formula, functional, remark, result
Sn (100)/niobium monoxide-type NbO (110) interface, r2SCAN+rVV10, -, interface separation energy 2.30 J/m2; interfacial work of adhesion (bounded above by 2γ of the metal) 1.19 J/m2; contact angle 0 °; interlayer distance at the interface 2.02 angstrom
Ag (100)/SrSnO3 (010) stack, r2SCAN+rVV10, this method failed a lab check: work of separation, work of separation per unit area 1.28 J/m2
V (111)/Ba2OTe (001) stack, r2SCAN+rVV10, this method failed a lab check: work of separation, work of separation per unit area 1.07 J/m2
I4/mmm WSi2(001) on Pmc21 AlGaN2(010) [wurtzite (10-10)], r2SCAN+rVV10, this method failed a lab check: work of separation, work of separation per unit area 3.11 J/m2
InP (110)/SrIn2P2 (10-10) stack, r2SCAN+rVV10, -, work of separation per unit area 0.824 J/m2; minimum interfacial distance 2.55 angstrom; interface dipole potential 1.02 eV
TiPtGe (100)/PbS (100) stack, r2SCAN+rVV10, -, work of separation per unit area 1.77 J/m2; minimum interfacial distance 2.49 angstrom; interface dipole potential 0.80 eV
"ZrSi2 (010)/TiN (100) stack, fit 2", r2SCAN+rVV10, -, work of separation per unit area 2.05 J/m2; minimum interfacial distance 1.91 angstrom; contact potential Vc 0.630 eV
"NdScO3 (100)/Si (100) stack, fit 2", r2SCAN+rVV10, -, work of separation per unit area 1.60 J/m2; minimum interfacial distance 1.71 angstrom; interface dipole potential -1.79 eV
Sr (001)/CrB-type VB (101) interface, r2SCAN+rVV10, -, interface separation energy 1.82 J/m2; interfacial work of adhesion (bounded above by 2γ of the metal) 0.84 J/m2; contact angle 0 °; interlayer distance at the interface 2.05 angstrom
Pbam Bi2Al4O9(010) on Pnnm OsSb2(110), r2SCAN+rVV10, -, work of separation per unit area 0.417 J/m2; minimum interfacial distance 2.02 angstrom; interface dipole potential -1.01 eV
P63/mmc MoS2(0001) on P63mc CdS(0001)A, r2SCAN+rVV10, -, work of separation per unit area 0.357 J/m2; minimum interfacial distance 3.11 angstrom; interface dipole potential -0.227 eV
NaCl (100)/AcOBr (001) stack, r2SCAN+rVV10, -, work of separation per unit area 0.165 J/m2; minimum interfacial distance 3.25 angstrom; interface dipole potential -0.251 eV
CuGaTe2 (110)/InGaAs2 (100) [zincblende (110)] stack, r2SCAN+rVV10, -, work of separation per unit interface area 1.23 J/m2; minimum distance across the interface 2.33 angstrom; interface dipole energy -0.11 eV
Ir (111)/BaO-terminated cubic perovskite-type BaTiO3 (001) interface, r2SCAN+rVV10, this method failed a lab check: a work of adhesion's change between two substrates, interface separation energy 0.780 J/m2; interfacial work of adhesion (bounded above by 2γ of the metal) 0.780 J/m2; contact angle 137 °
P-3m1 HfS2(0001) on Fm-3m ZrO2(111), r2SCAN+rVV10, -, work of separation per unit area 0.44 J/m2; minimum interfacial distance 3.28 angstrom; interface dipole potential -0.58 eV
F-43m TbNiSb(110) on P21/m HfSe3(001), r2SCAN+rVV10, -, work of separation per unit area 1.28 J/m2; minimum interfacial distance 2.41 angstrom
"BeTe (110)/Sr3Ti2O7 (001) stack, fit 2", r2SCAN+rVV10, -, work of separation per unit area 0.294 J/m2; minimum interfacial distance 3.41 angstrom; interface dipole potential 0.270 eV
cubic CdSe (110)/Dy2O2Te (103) stack, r2SCAN+rVV10, -, work of separation per unit area 0.787 J/m2; minimum interfacial distance 2.29 angstrom; interface dipole potential 0.823 eV
Fd-3m Si(100) on F-43m AlAs(110), r2SCAN+rVV10, -, work of separation per unit area 1.24 J/m2; minimum interfacial distance 2.34 angstrom; interface dipole potential 0.320 eV
Fm-3m HfO2(111) on P-3m1 Mg3Nb6O11(0001), r2SCAN+rVV10, -, work of separation per unit area 0.936 J/m2; minimum interfacial distance 1.87 angstrom; interface dipole potential -0.361 eV
Fm-3m Pt(110) on Pm-3n V3Sb(110), r2SCAN+rVV10, -, work of separation per unit area 7.00 J/m2; minimum interfacial distance 2.37 angstrom; contact potential Vc 1.59 eV
RbHoSe2 (10-14)/RbIO3 (11-20) stack, r2SCAN+rVV10, -, work of separation per unit area 0.496 J/m2; minimum interfacial distance 2.27 angstrom; interface dipole potential 0.225 eV
LaCuOS (001)/DyNiSb (100) stack, r2SCAN+rVV10, -, work of separation per unit area 1.92 J/m2; minimum interfacial distance 2.20 angstrom; interface dipole potential 0.18 eV
AgGaTe2 (101)/KBr (100) stack, r2SCAN+rVV10, -, work of separation per unit area 0.190 J/m2; minimum interfacial distance 2.82 angstrom; interface dipole potential 0.630 eV
bcc W (110)/AlP (110) stack, r2SCAN+rVV10, this method failed a lab check: work of separation, work of separation per unit area 2.98 J/m2
MgBe2N2 (10-11)/hexagonal GaN (10-10) stack, r2SCAN+rVV10, -, work of separation per unit area 1.68 J/m2; minimum interfacial distance 1.58 angstrom; interface dipole potential -1.56 eV
TiAl (101)/AlGa3N4 (010) [wurtzite (11-20)] stack, r2SCAN+rVV10, this method failed a lab check: work of separation, work of separation per unit area 2.66 J/m2
Hf2Ge (112)/Sr3SiO5 (110) stack, r2SCAN+rVV10, this method failed a lab check: work of separation, work of separation per unit area 1.74 J/m2
LaMg3 (111)/BaAl2O4 (0001) stack, r2SCAN+rVV10, this method failed a lab check: work of separation, work of separation per unit area 2.57 J/m2
Cu3Au (111)/zircon-type HfSiO4 (100) interface, r2SCAN+rVV10, this method failed a lab check: a work of adhesion's change between two substrates, interface separation energy 0.770 J/m2; interfacial work of adhesion (bounded above by 2γ of the metal) 0.771 J/m2; contact angle 122 °
Tl (0001)/Al-terminated 211 MAX-type Nb2AlC (0001) interface, r2SCAN+rVV10, -, interface separation energy 1.43 J/m2; interfacial work of adhesion (bounded above by 2γ of the metal) 0.938 J/m2; contact angle 0 °; interlayer distance at the interface 2.56 angstrom
I-42d CuAlS2(101) on Pnma LaLuO3(100), r2SCAN+rVV10, -, work of separation per unit area 1.56 J/m2; minimum interfacial distance 1.74 angstrom; interface dipole potential 2.31 eV